Calculated properties

Calculations on Ca5Sn2Sb6 in Pbam with r²SCAN+rVV10 yield an average volume per atom of 30 Å^3/atom.
Calculations on I-42d CuAlTe2(110) on Fd-3m C(110) with r²SCAN+rVV10 with HSE06 band edges yield a valence band offset (CuAlTe2 relative to C) of 0.522 eV and a conduction band offset (CuAlTe2 relative to C) of -2.67 eV.
Calculations on Ba2Al7Si in P-4m2 with r2SCAN meta-GGA yield an avg. Bader vol. (Ba) of 26.5 Å^3, an avg. Bader vol. (Al) of 21.6 Å^3 and an avg. Bader vol. (Si) of 29.3 Å^3.
With r²SCAN+rVV10 with HSE06 band edges, we obtain for cubic Lu2O3 (110) grown on cubic GaSb (110) a valence band offset (Lu2O3 relative to GaSb) of -2.61 eV and a conduction band offset (Lu2O3 relative to GaSb) of 2.49 eV.